Simulation summary

Calculations on V2AlC [R-3m] with PBEsol+DMFT yield a Sommerfeld constant of 10.116 mJ/(mol K²). When V2AlC (MAX phase, P63/mmc) is measured, the Sommerfeld coefficient is 9.08 mJ/(mol K²) (low-temperature heat capacity).

With PBEsol+DMFT, we obtain for C3Sc2Ti4 [C2/m] (in the Zr4Sc2C3 lattice) a Sommerfeld constant of 19.170 mJ/(mol K²).

Calculations on CrTa2V3 [R-3m] with r²SCAN yield an energy above the convex hull of 0.0 meV per atom, a cohesive energy per atom of 5.71 eV atom⁻¹, a N(E_F) of 0.40 per eV per atom, a bare Sommerfeld coefficient of 5.70 mJ/(mol K²), a crystal density of 10.74 g/cm3 and a formation energy with SOC of -0.142 eV atom⁻¹.

Calculations on Cl2La6S3Si [C2/m] with r²SCAN+rVV10 yield an energy above the convex hull of 0.0 meV per atom, a cohesive energy per atom of 5.57 eV atom⁻¹, a N(E_F) of 0.53 per eV per atom, a bare Sommerfeld coefficient of 15.0 mJ/(mol K²) and a crystal density of 5.44 g/cm3.

With PET-OMat, harmonic, on a structure that the potential relaxed and DFT didn't, we obtain for F3Fe [P6322] an upper-to-lower edge frequency ratio of the lowest phonon band gap (machine-learning potential, 1 if no gap) of 1, a zero-point vibrational energy (ZPVE) from a machine-learning interatomic potential of 53.3 meV per atom and a vibrational entropy at 298 K from a machine-learning potential of 88.8 J/(mol K). As measured, F3Fe (R-3c) has a standard entropy of 98.4 J/(mol K) (298 K).

Calculations on AgLa3Pt [P-1] with r²SCAN yield an energy above the convex hull of 65 meV per atom, a cohesive energy per atom of 4.66 eV atom⁻¹, a N(E_F) of 0.88 per eV per atom, a bare Sommerfeld coefficient of 10.35 mJ/(mol K²), a crystal density of 8.15 g/cm3 and a formation energy with SOC of -0.588 eV atom⁻¹.

Calculations on AgCaSnY [F-43m] with r²SCAN yield an energy above the convex hull of 50 meV per atom, a cohesive energy per atom of 3.67 eV atom⁻¹, a N(E_F) of 0.39 per eV per atom, a bare Sommerfeld coefficient of 3.68 mJ/(mol K²), a crystal density of 5.75 g/cm3 and a formation energy with SOC of -0.591 eV atom⁻¹.

With a learned potential, harmonic, at constant volume, without any electrons' part, on a structure that the potential relaxed and DFT didn't, we obtain for Cu2S4Zn3 [Cm] a harmonic heat capacity at 298 K by a learned potential of 203.4 J/(mol K).

With PET-OMAD-S (machine-learned potential), we obtain for SnSiS2Se2 [C2] a softest optical mode frequency at q = 0 (negative if unstable) of 48.11 cm^-1, a mean linear thermal expansivity at 300 K of 10.52 ppm/K, a Grüneisen γ(300 K) of 0.338, a C_p(300 K) of 134.52 J/(mol K) and a S at 298.15 K of 206.58 J/(mol K).

Calculations on Li2CrTiSe4 [P2/m] with r²SCAN yield an energy above the convex hull of 33 meV per atom, a cohesive energy per atom of 3.92 eV atom⁻¹, a N(E_F) of 0.28 per eV per atom, a bare Sommerfeld coefficient of 5.20 mJ/(mol K²) and a crystal density of 4.71 g/cm3.

With PBEsol+DMFT, we obtain for a (10-11)-cut slab of AuIn4Ni2 (about 7 Å thick, orientation given in the ordered crystal's axes, with tin in place of the outermost indium) a Sommerfeld constant of 9.863 mJ/(mol K²).

Calculations on fluorite CaF2 with r²SCAN, quasi-harmonic to first order, at constant pressure, with the electrons' part, if any yield a r2SCAN isobaric heat capacity at 300 K of 67.5 J/(mol K). Experimentally, it has a heat capacity of 66.6 J/(mol K) (Kodak Irtran 3).